With DFT-PBEsol, we obtain for Ni<sub>3</sub>Fe in R-3m, #166 a cell volume V (hexagonal axes, Z = 3) of 126.7 Å³. Calculations on SnCSi3 in Cm with hybrid DFT (HSE06) yield a cell volume V (Z = 4) of 356.3 Å³ and a volume per atom of 17.81 Å³. Calculations on VAlB<sub>3</sub> in Cmcm, #63 with DFT (r2SCAN) yield a cell volume V (20 atoms) of 171.2 Å³. With DFT (r2SCAN), we obtain for Sc<sub>2</sub>(SeO<sub>3</sub>)<sub>3</sub> in P6<sub>3</sub>/m, #176 a cell volume V of 445.2 Å³ and a number of atoms in the cell of 28. Calculations on Ca3EuN2H2 in Pm with DFT (r2SCAN) yield a cell volume V of 130.7 Å³ and a number of formula units Z of 1. Calculations on Hg<sub>2</sub>PdCu<sub>3</sub> in P-3m1, #164 with HSEsol+SOC yield a cell volume V (Z = 1) of 87.81 Å³. With vdW-DF2, we obtain for CuAuMnGeSe4 in I-4 a cell volume V of 428.7 Å³, a number of formula units Z of 2 and a volume per atom of 26.79 Å³. With r2SCAN+U+rVV10, we obtain for BaMnBr<sub>6</sub> in C2/c, #15 a cell volume V of 986.2 Å³ and a number of atoms in the cell of 32. Calculations on Si in R-3m, #166 with HISS+SOC (remark: doubtful: it relaxed to a cell whose proportions differ from the given one's by over 8%) yield a cell volume V (hexagonal axes, 9 atoms) of 124.2 Å³. Calculations on Cu2SiS2Se in Imm2 with DFT-PBEsol yield a cell volume V of 218.2 Å³ and a number of formula units Z of 2. With PBE+D3, we obtain for rock-salt RbH in Fm-3m a cell volume V (Z = 4) of 209.4 Å³. Calculations on SrMgCdSi<sub>2</sub> in P4<sub>2</sub>/mmc, #131 with DFT (r2SCAN) yield a cell volume V (Z = 2) of 224.0 Å³. With DFT-PBE, we obtain for Ga<sub>2</sub>PSb in P-4m2, #115 a cell volume V of 100.7 Å³ and a number of formula units Z of 1. With DFT-PBE, we obtain for Ce3NbP5 in P63/mcm a cell volume V (Z = 2) of 350.8 Å³ and a volume per atom of 19.49 Å³. With DFT (r2SCAN), we obtain for Sc<sub>3</sub>MgFe<sub>2</sub>Si<sub>4</sub> in Cm, #8 a cell volume V of 327.4 Å³ and a number of formula units Z of 2. Calculations on AgZnInF6 in R3 with r2SCAN+rVV10 yield a cell volume V (hexagonal axes) of 378.3 Å³, a number of atoms in the cell of 27 and a volume per atom of 14.01 Å³. With DFT (r2SCAN), we obtain for RhTi<sub>2</sub>Te<sub>4</sub> in C2/m, #12 a cell volume V of 330.7 Å³ and a number of atoms in the cell of 14. Calculations on LaTa2Ir2 in I4/mmm with DFT-PBEsol yield a cell volume V (10 atoms) of 207.8 Å³. With r2SCAN+rVV10, we obtain for Cs3AsTe3 in C2/c a cell volume V of 2463 Å³, a number of atoms in the cell of 56 and a volume per atom of 43.99 Å³. Calculations on RbTlCuAuI<sub>4</sub> in C2, #5 with hybrid DFT (HSE06) yield a cell volume V (Z = 2) of 683.2 Å³. With r2SCAN+D4, we obtain for LiIn in Fd-3m, #227 a cell volume V of 314.7 Å³ and a number of formula units Z of 8. With MACE-MPA-0 (machine-learned potential), we obtain for AlTaO4 in C2/c (remark: doubtful) a cell volume V (24 atoms) of 238.7 Å³ and a volume per atom of 9.946 Å³. With DFT (r2SCAN), we obtain for Mg<sub>11</sub>Co<sub>2</sub> in I-43m, #217 a cell volume V of 1023 Å³ and a number of formula units Z of 4. Calculations on CuAu-I Ga<sub>0.5</sub>Al<sub>0.5</sub>As with DFT-PBE yield a cell volume V of 94.60 Å³ and a number of atoms in the cell of 4.